With r2SCAN shifted to the HSE06 gap, we obtain for BaV2O4(SeO3)2·H2O (space group P21/c) a calculated onset above band gap of 0.13 eV, an onset of direct absorption at 10 per μm of 3.76 eV, a direct absorption at 589 nm of 0.00 per μm and an efficiency of an ideal solar cell 0.5 μm thick by direct absorption of 7.9 %.
With DFT-r2SCAN, we obtain for HfO₆SrTe (space group P3̄1c, no. 163) an energy above hull of 12 meV/atom, a cohesive energy of 5.62 eV/atom, a density of 6.13 g/cm³ and a formation energy with spin-orbit coupling of -2.555 eV/atom.
When NdB6 (Pm-3m) is measured, the C11 is 469 GPa (single crystal, 200 K, ultrasonic) and the C12 is 73 GPa (single crystal, 200 K, ultrasonic). Calculations on NdB6 (space group Pm-3m) with BLYP yield an isotropic shear modulus of 106 GPa, an isotropic Young's modulus of 263 GPa, an isotropic Poisson's ratio of 0.237, an elastic constant C11 of 437 GPa, an elastic constant C12 of 31.4 GPa and an elastic constant C13 of 31.4 GPa.
Calculations on Ag₃AuY₄ (space group P4/mmm, no. 123) with DFT-r2SCAN (remark: metallic, and in good metals electrons carry most of the heat) yield a bulk over shear modulus of 2.46, a longitudinal sound speed of 3.94 km/s, a transverse sound speed of 2.02 km/s, a mean sound speed of 2.27 km/s, a Debye temperature of 235 K and a minimum lattice thermal conductivity of 0.54 W/(m K).
Calculations on AlCLaRu₂ (space group Cmcm, no. 63) with DFT-r2SCAN (remark: metallic, and in good metals electrons carry most of the heat) yield a bulk over shear modulus of 2.63, a longitudinal sound speed of 5.39 km/s, a transverse sound speed of 2.71 km/s, a mean sound speed of 3.04 km/s, a Debye temperature of 353 K and a minimum lattice thermal conductivity of 0.92 W/(m K).
Calculations on CuEuGdS₃ (space group Cmcm, no. 63) with DFT-r2SCAN yield a quadrupole coupling size (Gd) of 98.4 MHz, a highest NQR line (Gd) of 51.7 MHz, a field gradient Vzz (Cu) of 1.10 ×10²¹ V/m², a field gradient's asymmetry (Cu) of 0.93, a quadrupole coupling size (Cu) of 5.85 MHz and a highest NQR line (Cu) of 3.32 MHz.
Calculations on S₂ScY (space group R3m, no. 160) with DFT-r2SCAN yield an elastic constant (C11) of 171 GPa, an elastic constant (C12) of 50.3 GPa, an elastic constant (C13) of 68.4 GPa, an elastic constant (C33) of 182 GPa, an elastic constant (C44) of 73.5 GPa and an elastic constant (C14) of -8.1 GPa.
With DFT-PBEsol, we obtain for N₄Ta₃Ti₃ (space group P4mm, no. 99) (remark: without LO-TO splitting) a top optical phonon of 623 cm⁻¹.
With r2SCAN+rVV10, we obtain for Y4PTe3 (space group Cmmm) a plasma frequency of 2.97 eV, a rms Fermi velocity of 4.91 ×10⁵ m/s, a resistivity times mean free path of 28.7 ×10⁻¹⁶ Ω m², a lowest plasma frequency of 2.46 eV, a highest plasma frequency of 3.39 eV and a resistivity times mean free path along best axis of 23.0 ×10⁻¹⁶ Ω m².
With DFT-r2SCAN, we obtain for SnTa₄ (space group C2/m, no. 12) a resistivity times mean free path along worst axis of 23.9 ×10⁻¹⁶ Ω m².
Calculations on the LaBO₃(101)/Ca₄Sb₂O(001) interface with r2SCAN+rVV10 with HSE06 band edges yield a valence offset (film less substrate) of -4.37 eV and a conduction offset (film less substrate) of 1.00 eV.
With r2SCAN+rVV10, we obtain for CsH₂KS₂ (space group Pm, no. 6) a distance to the next valence band of 0.02 eV.
Calculations on NbWB2 (space group Pmc21) with DFT-PBEsol yield a resistivity at 300 K of 19.0 μΩ cm.
Experimentally, Mn (β, P4332) has a formation enthalpy of 2 kJ/mol (298 K). With DFT-r2SCAN, we obtain for Mn (space group P6₃/mmc, no. 194) an energy of formation of 0.14 eV per atom.
Calculations on Ta10Ga6N (space group P-31m) with DFT-r2SCAN yield a quadrupole coupling size (N) of 0.121 MHz and a highest NQR line (N) of 0.091 MHz.
With DFT-r2SCAN, we obtain for Alᵢ diffusion in β-Ga₂O₃ (3+ charge state) (remark: this method missed its lab check) a migration barrier (along [0 0 1]) of 0.75 eV.
Calculations on SmErCr2O8 (space group F222) with DFT-HSE06 (remark: 4f levels left out) yield a calculated least direct gap of 2.30 eV.
With DFT-r2SCAN, we obtain for Pb5Sn2Se7 (space group Immm) (Immm order with 43% unlike pairs) an energy of formation of -0.60 eV per atom.
Calculations on CsI₃Zn (space group Cmc2₁, no. 36) with SevenNet-l3i5 (machine-learned potential) yield a volume of 51.5 Å³ per atom.
In experiments on BNi (CrB type, Cmcm), the density is 7.13 g/cm³. With DFT-PBEsol, we obtain for BNi (space group P6₃/mmc, no. 194) a density of 7.09 g/cm³, an energy above competing phases of 282 meV/atom and a states at Fermi level of 0.41 per eV per atom.
Calculations on CuF₂MoO₃ (space group P2₁/m, no. 11) with r2SCAN+U yield a field gradient Vzz (Cu) of -17.9 ×10²¹ V/m², a field gradient's asymmetry (Cu) of 0.14, a quadrupole coupling size (Cu) of 95.3 MHz, a highest NQR line (Cu) of 47.8 MHz, a field gradient Vzz (Mo) of -6.88 ×10²¹ V/m² and a field gradient's asymmetry (Mo) of 0.74.
With DFT-HSE06, we obtain for L1₂-ordered AgPt₃ (-0.8% strain applied along the [001] axis) (remark: doubtful) a density of states within about 0.2 eV of the Fermi level of 0.640 states/eV per atom.
Calculations on AlFe₂Nb (space group P4/mmm, no. 123) with DFT-r2SCAN yield an interband ε2 (0.5 eV) of 48, an interband ε2 (0.75 eV) of 49, an interband ε2 (1 eV) of 35, an interband ε2 (1.25 eV) of 28, an interband ε2 (1.5 eV) of 32 and an interband ε2 (2 eV) of 27.
Calculations on rutile O₂Sn with strained cells' levels (r2SCAN, without spin-orbit coupling) yield a holes' deformation potential of 1.5 eV.